compound, symmetry, system, method, remark, WF [eV]
(10-10) Al7Mn3Sc3Si5 surface, P63/mmc, terminated by 2 Sc over Al2Si2, DFT-r2SCAN, -, 3.15
(110) Ca3Pd4Zr surface, P4/mmm, 7.2 Å film, DFT-PBEsol, -, 3.39
(100) Co2Ge2Y surface, P4/nmm, 4.0 Å film, SG4, -, 4.07
(010) Co2Y3 surface, Pnnm, "terminated by Y over Co, Y, Y and Co", DFT-r2SCAN, -, 2.45
(110) CuIrPdTi surface, F-43m, 10.7 Å film, DFT-r2SCAN, -, 4.64
(110) AgAuLa2Mg4 surface, Amm2, 9.9 Å film, r2SCAN+SOC, -, 3.45
(101) CuMg6O8Zn surface, P4/mmm, terminated by half a plane of Mg2O2 over CuMgO2, DFT-r2SCAN, -, 3.48
(100) AsSc5Se4 surface, Immm, 3.8 Å film, DFT-HSE06, doubtful: the cell's symmetry or starting geometry may have kept it from a lower structure, 3.20
(110) Hf2NiZr surface, P4/mmm, 4.5 Å film, WC, -, 3.51
(10-10) Hf3O surface, R-3c, -, DFT-PBEsol, -, 3.25
(100) Au3Cu surface, I4/mmm, 7.9 Å film, DFT (LDA), -, 4.98
(110) IrNi7 surface, Fm-3m, terminated by Ni3Ir over 4 Ni, DFT-r2SCAN, -, 4.43